Calculated properties

## AuBr<sub>4</sub>Rb (space group P2<sub>1</sub>/c), Au monovacancy (VAu)
r²SCAN+rVV10 with HSE06 band edges results
donor level (+/0) above E<sub>v</sub>: 1.41 eV
donor level (+/0) below E<sub>c</sub>: 1.03 eV
acceptor level (0/-) above E<sub>v</sub>: 1.67 eV
acceptor level (0/-) below E<sub>c</sub>: 0.77 eV

## AlInO<sub>3</sub> (space group P6<sub>3</sub>/mmc), F-for-O substitution (FO), site 4f at 1/3 2/3 0.09
HSE06 results
donor level (+/0) above E<sub>v</sub>: 4.01 eV
donor level (+/0) below E<sub>c</sub>: 0.04 eV

## α-quartz O<sub>2</sub>Si (space group P3<sub>2</sub>21), H-Mg pair (H<sub>i</sub>–Mg<sub>Si</sub>)
HSE06 results
acceptor level (0/-) above E<sub>v</sub>: 1.93 eV
acceptor level (0/-) below E<sub>c</sub>: 5.85 eV

## H-type La<sub>2</sub>O<sub>7</sub>Si<sub>2</sub> (space group P-1), C-for-O substitution (CO), site 2i at 0.3 0.9 0.98
HSE06 results
remark: further charges may be stable
donor level (+/0) above E<sub>v</sub>: 3.26 eV
donor level (+/0) below E<sub>c</sub>: 3.62 eV
acceptor level (0/-) above E<sub>v</sub>: 3.50 eV
acceptor level (0/-) below E<sub>c</sub>: 3.38 eV
double acceptor level (-/2-) above E<sub>v</sub>: 3.86 eV
double acceptor level (-/2-) below E<sub>c</sub>: 3.02 eV

## 2H-SiC (space group P63mc), interstitial C
HSE06 results
double acceptor level (-/2-) above E<sub>v</sub>: 2.89 eV
double acceptor level (-/2-) below E<sub>c</sub>: 0.27 eV

## BrNZr (space group R-3m), C-for-N substitution (CN)
DD-RSH-CAM results
remark: further charges may be stable
triple donor level (3+/2+) above E<sub>v</sub>: 0.65 eV
triple donor level (3+/2+) below E<sub>c</sub>: 2.25 eV
transition level (2+/-) above E<sub>v</sub>: 1.30 eV
transition level (2+/-) below E<sub>c</sub>: 1.59 eV

## stannite Ag<sub>2</sub>CdS<sub>4</sub>Sn, Sr-for-Ag substitution (SrAg)
r²SCAN+rVV10 with HSE06 band edges results
donor level (+/0) above E<sub>v</sub>: 1.29 eV
donor level (+/0) below E<sub>c</sub>: 0.02 eV

## Se<sub>4</sub>SnZn<sub>2</sub> (space group I-4), Mn-for-Sn substitution (MnSn)
HSE06 results
acceptor level (0/-) above E<sub>v</sub>: 0.56 eV
acceptor level (0/-) below E<sub>c</sub>: 1.21 eV
double acceptor level (-/2-) above E<sub>v</sub>: 0.98 eV
double acceptor level (-/2-) below E<sub>c</sub>: 0.79 eV

## 2H-MoS2 (space group P63/mmc), La on Mo's site
DD-RSH-CAM results
remark: further charges may be stable
acceptor level (0/-) above E<sub>v</sub>: 0.38 eV
acceptor level (0/-) below E<sub>c</sub>: 1.09 eV
double acceptor level (-/2-) above E<sub>v</sub>: 0.73 eV
double acceptor level (-/2-) below E<sub>c</sub>: 0.74 eV

## m-HfO<sub>2</sub>, Sn-Mg pair (SnHf–MgHf)
PBE0 results
transition level (0/2-) above E<sub>v</sub>: 1.82 eV
transition level (2-/4-) above E<sub>v</sub>: 5.18 eV

## Cu2GaAlO4 (space group P-3m1), Si on Al's site
HSE06 results
donor level (+/0) above E<sub>v</sub>: 2.80 eV
donor level (+/0) below E<sub>c</sub>: 0.09 eV

## rock-salt CaS, P-for-S substitution (PS)
HSE06 results
transition level (3+/+) above E<sub>v</sub>: 0.50 eV
transition level (3+/+) below E<sub>c</sub>: 2.92 eV
donor level (+/0) above E<sub>v</sub>: 0.53 eV
donor level (+/0) below E<sub>c</sub>: 2.89 eV
acceptor level (0/-) above E<sub>v</sub>: 1.41 eV
acceptor level (0/-) below E<sub>c</sub>: 2.00 eV

## rock-salt MgSe (space group Fm-3m), F on Se's site
HSE06 results
donor level (+/0) above E<sub>v</sub>: 2.64 eV
donor level (+/0) below E<sub>c</sub>: 0.01 eV

## a-Ga<sub>2</sub>O<sub>3</sub>, Ta-for-Ga substitution (TaGa), mean over sites
HSE06 results
remark: this method failed its lab check; a learned potential made the glass; often metastable
double donor level (2+/+) above E<sub>v</sub>: 3.83 eV
double donor level (2+/+) below E<sub>c</sub>: -0.08 eV
donor level (+/0) above E<sub>v</sub>: 3.78 eV
donor level (+/0) below E<sub>c</sub>: -0.05 eV
transition level (2+/0) above E<sub>v</sub>: 3.81 eV
transition level (2+/0) below E<sub>c</sub>: -0.08 eV

## SrBe2N2 (space group I4/mcm), N vacancy
r²SCAN with HSE06 band edges results
remark: further charges may be stable
triple donor level (3+/2+) above E<sub>v</sub>: 0.51 eV
triple donor level (3+/2+) below E<sub>c</sub>: 2.55 eV
double donor level (2+/+) above E<sub>v</sub>: 1.13 eV
double donor level (2+/+) below E<sub>c</sub>: 1.94 eV
donor level (+/0) above E<sub>v</sub>: 3.02 eV
donor level (+/0) below E<sub>c</sub>: 0.04 eV

## CaHfS3 (space group Pnma), S vacancy, site 4c at 0.47 0.25 0.62
HSE06 results
remark: further charges may be stable
double donor level (2+/+) above E<sub>v</sub>: 2.22 eV
double donor level (2+/+) below E<sub>c</sub>: 0.12 eV